crystal	symmetry	functional	result
NbMn2	Fd-3m	r2SCAN	electrons per atom (filled shells, Nb 4d) 4.4; band centre from the Fermi level (filled shells, Nb 4d) -1.89 eV; electrons per atom (filled shells, Mn 3d) 5.7; band centre from the Fermi level (filled shells, Mn 3d) -2.87 eV
Al6Am4PoO12	I-43m	r2SCAN	electrons per atom (filled shells, Al 3p) 0.7; band centre from the Fermi level (filled shells, Al 3p) -7.21 eV; electrons per atom (filled shells, Am 6d) 0.9; band centre from the Fermi level (filled shells, Am 6d) -5.28 eV; electrons per atom (filled shells, Am 5f) 6.9